Mg1 O6 Ta1 V1 [P42nm, No. 102] | r2SCAN | average high-frequency dielectric constant ε_∞: 6.87
CsGaHP3O10 [C2] | r2SCAN | average high-frequency dielectric constant ε_∞: 2.41